Formula; Symmetry; Functional; Optical absorption edge at 1 μm⁻¹ (direct transitions only) [eV]; Theoretical offset of the absorption onset above the band gap [eV]; Optical absorption edge at 10 μm⁻¹ (direct transitions only) [eV]; Absorption coefficient at 589 nm from direct transitions [per μm]; Limiting efficiency of a 0.5-micrometre-thick solar cell based on the direct absorption spectrum [%]
CsBiCo2Br8; R-3, #148; r2SCAN+U+rVV10 shifted to the HSE06 gap; 3.48; 0.07; 3.74; 0.00; 1.3